DFT results

With PBEsol+DMFT, we obtain for CuGaW2O6 [#146] ((0001) in-plane biaxial strain of +1.6%, no out-of-plane cell relaxation) a linear specific heat coefficient γ of 14.01 mJ/(mol K²).

With DFT-r2SCAN, we obtain for Ni2Ga with Sn substituted for 4 of the 8 Ga atoms a relative formation volume ΔVf/V_elements of -15.46 %, an energy of formation ΔEf of -0.2150 eV/atom and an E(compound) − E(competing phases) of 0.0716 eV/atom.

Calculations on MgScTi4Co6 [#139] with PBEsol+DMFT yield a linear specific heat coefficient γ of 44.51 mJ/(mol K²).

With DFT-r2SCAN, we obtain for Hf2Ir5Si3 [Cmc21] an energy above the hull (EAH) of 72 meV atom⁻¹, a cohesive energy of the solid of 7.15 eV atom⁻¹, a DOS at the Fermi level of 0.31 per eV per atom, an unenhanced Sommerfeld coefficient γ of 7.4 mJ/(mol K²), a mass density of 15.57 g/cm³ and a heat of formation with spin-orbit effects included of -0.903 eV atom⁻¹.

Calculations on Y2Ti4In3C3 [#15] with DFT-r2SCAN yield an energy above the hull (EAH) of 85 meV atom⁻¹, a cohesive energy of the solid of 5.49 eV atom⁻¹, a DOS at the Fermi level of 0.37 per eV per atom, an unenhanced Sommerfeld coefficient γ of 10.6 mJ/(mol K²) and a mass density of 6.15 g/cm³.

Calculations on rocksalt HfN with PBEsol with the coupling to phonons yield an electronic specific heat coefficient γ of 2.43 mJ/(mol K²). In experiments on it, the Sommerfeld coefficient is 2.72 mJ/(mol K²) (nearly stoichiometric composition).

With DFT-r2SCAN, we obtain for Sc5PtAu4 [P4/mmm] an energy above the hull (EAH) of 6 meV atom⁻¹, a cohesive energy of the solid of 4.90 eV atom⁻¹, a DOS at the Fermi level of 0.57 per eV per atom, an unenhanced Sommerfeld coefficient γ of 13.5 mJ/(mol K²), a mass density of 10.54 g/cm³ and a heat of formation with spin-orbit effects included of -0.967 eV atom⁻¹.

With DFT-r2SCAN, we obtain for KH3Cl4 [#167] a constant-volume heat capacity at 50 K of 73.6 J/(mol K), a constant-volume heat capacity at 100 K of 106.4 J/(mol K), a constant-volume heat capacity at 200 K of 132.8 J/(mol K), a constant-volume heat capacity at 298 K of 149.6 J/(mol K), a constant-volume heat capacity at 600 K of 170.4 J/(mol K) and a constant-volume heat capacity at 1000 K of 183.2 J/(mol K).

With PET-OMAD-S (machine-learned potential), we obtain for GaP [#36] a mean coefficient of linear thermal expansion at T = 300 K of 5.549 10⁻⁶/K, a Grüneisen coefficient at a temperature of 300 K of 0.715, a heat capacity Cp at 300 K of 44.10 J/(mol K) and a third-law entropy at 298.15 K of 54.84 J/(mol K). Measurements on GaP (F-43m) find a Grüneisen parameter of 0.76 (high-temperature value, thermal expansion), a heat capacity of 44.11 J/(mol K) (298.15 K) and a standard entropy of 52.33 J/(mol K) (298 K). Measurements on GaP (zincblende, F-43m) find a linear thermal expansion coefficient of 5.3 10⁻⁶/K (300 K).

With r2SCAN+U, we obtain for elpasolite Rb2NaFeF6 a vib. entropy (50 K) of 30 J/(mol K), a vib. entropy (100 K) of 97 J/(mol K), a vib. entropy (200 K) of 212 J/(mol K), a vib. entropy (298 K) of 296 J/(mol K), a vib. entropy (600 K) of 459 J/(mol K) and a vib. entropy (1000 K) of 584 J/(mol K).

Calculations on MoO2F [#152] with r2SCAN+rVV10, harmonic yield an ω_upper/ω_lower of the lowest phonon gap (r2SCAN, 1 if none) of 1.29, a zero-point energy (r2SCAN) of 68.2 meV atom⁻¹ and a r2SCAN phonon entropy Sph(298 K) of 73.6 J/(mol K).

With DFT-r2SCAN, we obtain for Ca4Cu2Zn3 [#12] an energy above the hull (EAH) of 43 meV atom⁻¹, a cohesive energy of the solid of 2.45 eV atom⁻¹, a DOS at the Fermi level of 0.51 per eV per atom, an unenhanced Sommerfeld coefficient γ of 10.71 mJ/(mol K²) and a mass density of 3.81 g/cm³.

With PBEsol+DMFT, we obtain for Ca2Co2SiN [Immm] (-0.5% biaxial strain in the (010) plane) a linear specific heat coefficient γ of 11.220 mJ/(mol K²).

Calculations on amorphous Hf60Y34Si6 oxide with r2SCAN+rVV10 (remark: a learned potential made the glass) yield a vibrational entropy at 300 K of 2.45 k_B per atom and a ZPVE of 67.0 meV atom⁻¹.

With DFT-r2SCAN, we obtain for Ni5Zn2As [I4/mmm] an energy above the hull (EAH) of 53 meV atom⁻¹, a cohesive energy of the solid of 3.80 eV atom⁻¹, a DOS at the Fermi level of 0.60 per eV per atom, an unenhanced Sommerfeld coefficient γ of 11.36 mJ/(mol K²) and a mass density of 9.10 g/cm³.

With DFT-r2SCAN, we obtain for Ti3Co2Ni [#123] an energy above the hull (EAH) of 31 meV atom⁻¹, a cohesive energy of the solid of 5.07 eV atom⁻¹, a DOS at the Fermi level of 0.93 per eV per atom, an unenhanced Sommerfeld coefficient γ of 13.20 mJ/(mol K²) and a mass density of 6.64 g/cm³.